Task: estimate the HSE06+BSE result for AlGa2AsO7 (Cm).
Answer: refractive index n at 589 nm with electron-hole interaction 1.845